When Sr2Au4Ge3Si (space group P-4m2) is calculated with r2SCAN, the interband part of Im ε(ω) at a photon energy of 3 eV is 11 and the interband part of Im ε(ω) at a photon energy of 5 eV is 7.1.
We ran r2SCAN+rVV10 on the (001) surface plane of BaCu2Te2 (space group Pnma) (terminated by Ba over Te) and found that its γ_surf is 0.72 J/m^2.